DFT results

| crystal | symmetry | experimental value | functional | remark | result |
|---|---|---|---|---|---|
| Eu2FeH6 | Fm-3m | - | r²SCAN | may be too low, without LO-TO splitting | largest phonon frequency in the Brillouin zone 1647 cm^-1 |
| CaVF₆ | P1̄ | - | r²SCAN+U | - | largest phonon frequency in the Brillouin zone 722 cm^-1; highest LO phonon frequency at Γ 722 cm^-1; average phonon wavenumber 283 cm^-1; equivalent Debye temperature for the first phonon frequency moment 543 K; maximum phonon gap width Δω_max 71 cm^-1; zero-point vibrational energy (ZPVE) 52.7 meV/atom |
| pyrite-type ZnSe₂ | Pa3̄ | - | r²SCAN | - | largest phonon frequency in the Brillouin zone 274 cm^-1; average phonon wavenumber 134 cm^-1; equivalent Debye temperature for the first phonon frequency moment 257 K; maximum phonon gap width Δω_max 88 cm^-1; zero-point vibrational energy (ZPVE) 24.9 meV/atom; specific heat at constant volume at 298 K 0.322 J/(g K) |
| LiAlSi | F-43m | - | r²SCAN | - | largest phonon frequency in the Brillouin zone 428 cm^-1; highest LO phonon frequency at Γ 420 cm^-1; average phonon wavenumber 296 cm^-1; equivalent Debye temperature for the first phonon frequency moment 568 K; maximum phonon gap width Δω_max 21 cm^-1; zero-point vibrational energy (ZPVE) 55.0 meV/atom |
| FrWF₆ | C2/c | - | r²SCAN+U | - | largest phonon frequency in the Brillouin zone 684 cm^-1 |
| YAlSe₃ | Cmc2₁ | - | r²SCAN+rVV10 | - | largest phonon frequency in the Brillouin zone 426 cm^-1; highest LO phonon frequency at Γ 426 cm^-1; average phonon wavenumber 172 cm^-1; equivalent Debye temperature for the first phonon frequency moment 330 K; maximum phonon gap width Δω_max 50 cm^-1; zero-point vibrational energy (ZPVE) 32.0 meV/atom |
| ordered CaSe₀.₇₅S₀.₂₅ | P4/mmm | - | r²SCAN+rVV10 | - | largest phonon frequency in the Brillouin zone 313 cm^-1; highest LO phonon frequency at Γ 313 cm^-1; average phonon wavenumber 166 cm^-1; equivalent Debye temperature for the first phonon frequency moment 318 K; maximum phonon gap width Δω_max 0 cm^-1; zero-point vibrational energy (ZPVE) 30.9 meV/atom |
| delafossite LaCuO2 | R-3m | - | r²SCAN | - | largest phonon frequency in the Brillouin zone 709 cm^-1; highest LO phonon frequency at Γ 700 cm^-1; average phonon wavenumber 268 cm^-1; equivalent Debye temperature for the first phonon frequency moment 515 K; maximum phonon gap width Δω_max 160 cm^-1; zero-point vibrational energy (ZPVE) 49.9 meV/atom |
| Ba4Fe2WMoO12 | C2 | - | r²SCAN+U | - | largest phonon frequency in the Brillouin zone 805 cm^-1; average phonon wavenumber 301 cm^-1; equivalent Debye temperature for the first phonon frequency moment 577 K; maximum phonon gap width Δω_max 60 cm^-1; zero-point vibrational energy (ZPVE) 55.9 meV/atom; specific heat at constant volume at 298 K 0.359 J/(g K) |
| MgV₂O₂F₈ | C2/m | - | r²SCAN+rVV10 | - | largest phonon frequency in the Brillouin zone 1144 cm^-1; highest LO phonon frequency at Γ 1144 cm^-1; average phonon wavenumber 355 cm^-1; equivalent Debye temperature for the first phonon frequency moment 681 K; maximum phonon gap width Δω_max 364 cm^-1; zero-point vibrational energy (ZPVE) 66.0 meV/atom |
| Y₂O₂(SO₄) | C2/c | Debye temperature 360 K (powder, calorimetric, common value for Y, La and Eu compounds, +/-50 K, heat-pulse calorimetry) | r²SCAN | - | largest phonon frequency in the Brillouin zone 1240 cm^-1; highest LO phonon frequency at Γ 1239 cm^-1; average phonon wavenumber 444 cm^-1; equivalent Debye temperature for the first phonon frequency moment 852 K; maximum phonon gap width Δω_max 325 cm^-1; zero-point vibrational energy (ZPVE) 82.6 meV/atom |
| Ag2Ru2O7 | C2/m | - | r²SCAN | may be too low, without LO-TO splitting | largest phonon frequency in the Brillouin zone 839 cm^-1 |
| NbP₂O₇ | P2₁ | - | r²SCAN | - | largest phonon frequency in the Brillouin zone 1245 cm^-1; highest LO phonon frequency at Γ 1245 cm^-1; average phonon wavenumber 515 cm^-1; equivalent Debye temperature for the first phonon frequency moment 987 K; maximum phonon gap width Δω_max 138 cm^-1; zero-point vibrational energy (ZPVE) 95.7 meV/atom |
| PbAl₂O₄ | Ama2 | - | r²SCAN | - | largest phonon frequency in the Brillouin zone 950 cm^-1; highest LO phonon frequency at Γ 950 cm^-1; average phonon wavenumber 412 cm^-1; equivalent Debye temperature for the first phonon frequency moment 791 K; maximum phonon gap width Δω_max 46 cm^-1; zero-point vibrational energy (ZPVE) 76.7 meV/atom |
| Ge₂SiAs₃ | C2/m | - | r²SCAN+rVV10 | - | largest phonon frequency in the Brillouin zone 431 cm^-1; highest LO phonon frequency at Γ 429 cm^-1; average phonon wavenumber 204 cm^-1; equivalent Debye temperature for the first phonon frequency moment 392 K; maximum phonon gap width Δω_max 55 cm^-1; zero-point vibrational energy (ZPVE) 38.0 meV/atom |
| CuCd2GaS4 | Cm | - | r²SCAN | may be too low, without LO-TO splitting | largest phonon frequency in the Brillouin zone 360 cm^-1 |
| Na₈HfSb₄ | Fd3̄m | - | r²SCAN+rVV10 | - | largest phonon frequency in the Brillouin zone 216 cm^-1; highest LO phonon frequency at Γ 216 cm^-1; average phonon wavenumber 122 cm^-1; equivalent Debye temperature for the first phonon frequency moment 234 K; maximum phonon gap width Δω_max 9 cm^-1; zero-point vibrational energy (ZPVE) 22.6 meV/atom |
| Bi2Se2S | R-3m | - | r²SCAN+rVV10 | - | largest phonon frequency in the Brillouin zone 251 cm^-1; highest LO phonon frequency at Γ 249 cm^-1; average phonon wavenumber 115 cm^-1; equivalent Debye temperature for the first phonon frequency moment 221 K; maximum phonon gap width Δω_max 0 cm^-1; zero-point vibrational energy (ZPVE) 21.4 meV/atom |
| TiCu2P | I41/amd | - | r²SCAN | - | largest phonon frequency in the Brillouin zone 379 cm^-1; average phonon wavenumber 219 cm^-1; equivalent Debye temperature for the first phonon frequency moment 420 K; maximum phonon gap width Δω_max 29 cm^-1; zero-point vibrational energy (ZPVE) 40.7 meV/atom; specific heat at constant volume at 298 K 0.437 J/(g K) |
| AuSb₂F₁₂ | P1̄ | - | r²SCAN+rVV10 | - | largest phonon frequency in the Brillouin zone 717 cm^-1; highest LO phonon frequency at Γ 717 cm^-1; average phonon wavenumber 295 cm^-1; equivalent Debye temperature for the first phonon frequency moment 566 K; maximum phonon gap width Δω_max 64 cm^-1; zero-point vibrational energy (ZPVE) 54.9 meV/atom |
| ordered In₀.₂₅Al₀.₇₅Sb | P4̄3m | - | r²SCAN+rVV10 | - | largest phonon frequency in the Brillouin zone 331 cm^-1; highest LO phonon frequency at Γ 331 cm^-1; average phonon wavenumber 178 cm^-1; equivalent Debye temperature for the first phonon frequency moment 342 K; maximum phonon gap width Δω_max 90 cm^-1; zero-point vibrational energy (ZPVE) 33.1 meV/atom |
| Cs2Cu3TiF12 | P21/c | - | r²SCAN | - | largest phonon frequency in the Brillouin zone 630 cm^-1; highest LO phonon frequency at Γ 630 cm^-1; average phonon wavenumber 249 cm^-1; equivalent Debye temperature for the first phonon frequency moment 478 K; maximum phonon gap width Δω_max 0 cm^-1; zero-point vibrational energy (ZPVE) 46.3 meV/atom |
| PbGaO(BO₃) | Pnma | - | r²SCAN | - | largest phonon frequency in the Brillouin zone 1341 cm^-1; highest LO phonon frequency at Γ 1341 cm^-1; average phonon wavenumber 456 cm^-1; equivalent Debye temperature for the first phonon frequency moment 874 K; maximum phonon gap width Δω_max 268 cm^-1; zero-point vibrational energy (ZPVE) 84.7 meV/atom |
| chlorspodiosite (Ca₂(PO₄)Cl) | - | - | r²SCAN | - | largest phonon frequency in the Brillouin zone 1129 cm^-1; highest LO phonon frequency at Γ 1122 cm^-1; average phonon wavenumber 400 cm^-1; equivalent Debye temperature for the first phonon frequency moment 768 K; maximum phonon gap width Δω_max 324 cm^-1; zero-point vibrational energy (ZPVE) 74.5 meV/atom |